Simulation summary

Formula  Symmetry  Method  Result
Ti3Rh4Zn  R-3m  DFT-r2SCAN  mean Bader charge (Ti) 1.51 e; mean Bader charge (Rh) -1.19 e; mean Bader charge (Zn) 0.23 e
hafnium carbodiimide  Pbcn, orthorhombic  DFT-HSE06  calculated least direct gap 3.86 eV